DFT results

r²SCAN gives PtPd2Sn (P4/mmm) an E_form of -0.5 eV atom⁻¹.
HSE06 gives V2AtBr5 (C2) a magnitude of the largest V magnetic moment within atomic spheres of 1.81 μ_B.
r2SCAN+U gives CrAg2F5 (Immm) a computed minimum direct band gap of 1.90 eV.
r2SCAN+rVV10 gives Y6SbTe3S2 (C2/m) a cell volume per atom of 26 A^3/atom.
r2SCAN+rVV10 gives a-As29Te18Se53 (at.%) (remark: a learned potential made the glass) a specific mass of 4.71 g/cm³.
PBEsol predicts that HfCaN2 (I41/amd) has a cell volume per atom of 13 A^3/atom.
r²SCAN gives Ni2CoSc3 (P4/mmm) (remark: doubtful) a B0 of 110 GPa.
r²SCAN predicts that the (100) surface plane of Y2BaO4 (Fd-3m) (half a layer of Ba termination above 2 O, from the bulk band edges) has a surface ionisation energy of 4.5 eV.
r²SCAN gives ZnCoLa4 (F-43m) a main component Vzz of the EFG tensor at Co of 4.42 ×10²¹ V/m², a Co quadrupolar asymmetry parameter ηQ of 0.00, a magnitude of e²qQ/h at the Co site of 44.9 MHz, a frequency of the uppermost Co NQR line of 9.61 MHz, a main component Vzz of the EFG tensor at Zn of -0.40 ×10²¹ V/m² and a Zn quadrupolar asymmetry parameter ηQ of 0.00.
r2SCAN+rVV10 with HSE06 band edges predicts that Al on Ge's site in BaAg2GeSe4 (I222) (remark: Its formation energy is below zero at every Fermi level, so either the crystal takes up this defect in bulk, or a competing phase that would limit it isn't listed) has an acceptor ionization energy (-1/0) of 0.04 eV and a transition level ε(-1/0) measured down from the CBM of 0.89 eV.
r²SCAN gives USiAsO (Pmmn) a DOS at EF of 0.30 per eV per atom.
PBEsol predicts that Zn3Cd2S2Se3 (Imm2) (-2.25% [010] uniaxial strain, lateral dimensions fixed) has a lowest zone-centre optic mode frequency (negative when imaginary) of 30.24 cm-1.